DFT results

Task: estimate the LDA result for tetragonal Be₂TeO in P-4m2, tetragonal (remark: doubtful: it includes the strain energy of another functional's geometry).
Answer: energy relative to the composition-weighted average of BeTe and BeO in their F-43m forms 699.8 meV per atom